DFT results

ordered Mg0.375Cd0.625Se2 [P1], temperature: 300 by Boltzmann equation in r²SCAN+rVV10 → average lattice thermal conductivity at room temperature from the Boltzmann transport equation with r2SCAN 1.45 W m⁻¹ K⁻¹, lattice contribution to the thermal conductivity along the least conducting axis at room temperature, calculated by solving the BTE with the r²SCAN functional 1.37 W m⁻¹ K⁻¹, κL,max/κL,min at room temperature (r2SCAN, BTE) 1.12, ⟨Γ/ω⟩ (phonon BTE, r2SCAN, 300 K) 2.72 %, ratio of coherence conductivity κc to total lattice thermal conductivity κL at room temperature (BTE with the r2SCAN functional) 16.70 %
Ba2Hf2Ge3O12 [P2_12_12_1], temperature: 300 by Boltzmann equation in r²SCAN → average lattice thermal conductivity at room temperature from the Boltzmann transport equation with r2SCAN 0.97 W m⁻¹ K⁻¹, lattice contribution to the thermal conductivity along the least conducting axis at room temperature, calculated by solving the BTE with the r²SCAN functional 0.96 W m⁻¹ K⁻¹, κL,max/κL,min at room temperature (r2SCAN, BTE) 1.02, r2SCAN average phonon linewidth-to-frequency ratio at room temperature 3.5 %, ratio of coherence conductivity κc to total lattice thermal conductivity κL at room temperature (BTE with the r2SCAN functional) 55.20 %
PdSeS [P212121], temperature: 300 by Boltzmann equation in r²SCAN+rVV10 → average lattice thermal conductivity at room temperature from the Boltzmann transport equation with r2SCAN 12.96 W m⁻¹ K⁻¹, lattice contribution to the thermal conductivity along the least conducting axis at room temperature, calculated by solving the BTE with the r²SCAN functional 2.05 W m⁻¹ K⁻¹, κL,max/κL,min at room temperature (r2SCAN, BTE) 9.84, ⟨Γ/ω⟩ (phonon BTE, r2SCAN, 300 K) 0.68 %, ratio of coherence conductivity κc to total lattice thermal conductivity κL at room temperature (BTE with the r2SCAN functional) 0.54 %
La3BiThO4Te [P4mm], temperature: 300 by Boltzmann equation in r²SCAN → average lattice thermal conductivity at room temperature from the Boltzmann transport equation with r2SCAN 5.80 W m⁻¹ K⁻¹, κ_lat along the lowest-conductivity axis (T = 300 K, r²SCAN) 2.43 W m⁻¹ K⁻¹, maximum-to-minimum directional phonon thermal conductivity ratio at room temperature from the r²SCAN functional 3.1, r2SCAN average phonon linewidth-to-frequency ratio at room temperature 1.6 %, ratio of coherence conductivity κc to total lattice thermal conductivity κL at room temperature (BTE with the r2SCAN functional) 3.00 %
TlAg2InO4 [P-3m1], temperature: 300, grain: 50 by Boltzmann equation in r²SCAN (remark: without scattering by electrons) → average lattice thermal conductivity at room temperature from the Boltzmann transport equation with r2SCAN 9.56 W m⁻¹ K⁻¹, lattice contribution to the thermal conductivity along the least conducting axis at room temperature, calculated by solving the BTE with the r²SCAN functional 8.46 W m⁻¹ K⁻¹, κL,max/κL,min at room temperature (r2SCAN, BTE) 1.39, r2SCAN orientationally averaged lattice thermal conductivity κ_lat for 50 nm grains at room temperature 4.8 W m⁻¹ K⁻¹
BaSiP2 [I-42d], temperature: 300 by Boltzmann equation in r²SCAN → average lattice thermal conductivity at room temperature from the Boltzmann transport equation with r2SCAN 2.87 W m⁻¹ K⁻¹, lattice contribution to the thermal conductivity along the least conducting axis at room temperature, calculated by solving the BTE with the r²SCAN functional 2.01 W m⁻¹ K⁻¹, κL,max/κL,min at room temperature (r2SCAN, BTE) 1.64, ⟨Γ/ω⟩ (phonon BTE, r2SCAN, 300 K) 1.99 %, ratio of coherence conductivity κc to total lattice thermal conductivity κL at room temperature (BTE with the r2SCAN functional) 4.82 %
Ge4TeO11 [P-1], temperature: 300 by Boltzmann equation in r²SCAN → average lattice thermal conductivity at room temperature from the Boltzmann transport equation with r2SCAN 12.75 W m⁻¹ K⁻¹, κ_lat along the lowest-conductivity axis (T = 300 K, r²SCAN) 10.5 W m⁻¹ K⁻¹, κL,max/κL,min at room temperature (r2SCAN, BTE) 1.44, ⟨Γ/ω⟩ (phonon BTE, r2SCAN, 300 K) 1.08 %, ratio of coherence conductivity κc to total lattice thermal conductivity κL at room temperature (BTE with the r2SCAN functional) 4.87 %
NbTcS4 [Pm], temperature: 300 by Boltzmann equation in r²SCAN+rVV10 (remark: relaxed again to a volume 9% larger than its try's) → average lattice thermal conductivity at room temperature from the Boltzmann transport equation with r2SCAN 51.34 W m⁻¹ K⁻¹, lowest directional κL at room temperature (r2SCAN+vdW) 3.47 W m⁻¹ K⁻¹, κL,max/κL,min at room temperature (r2SCAN, BTE) 22.62, mode-averaged phonon linewidth normalized by frequency at room temperature in r2SCAN with van der Waals corrections 0.2 %, ratio of coherence conductivity κc to total lattice thermal conductivity κL at room temperature (BTE with the r2SCAN functional) 0.10 %
LiMgAlF6 [P312], temperature: 300, grain: 20 by Boltzmann equation in r²SCAN → average lattice thermal conductivity at room temperature from the Boltzmann transport equation with r2SCAN 7.88 W m⁻¹ K⁻¹, lattice contribution to the thermal conductivity along the least conducting axis at room temperature, calculated by solving the BTE with the r²SCAN functional 7.75 W m⁻¹ K⁻¹, κL,max/κL,min at room temperature (r2SCAN, BTE) 1.05, ⟨Γ/ω⟩ (phonon BTE, r2SCAN, 300 K) 1.75 %, ratio of coherence conductivity κc to total lattice thermal conductivity κL at room temperature (BTE with the r2SCAN functional) 6.30 %, r2SCAN orientationally averaged lattice thermal conductivity κ_lat for 20 nm grains at room temperature 4.2 W m⁻¹ K⁻¹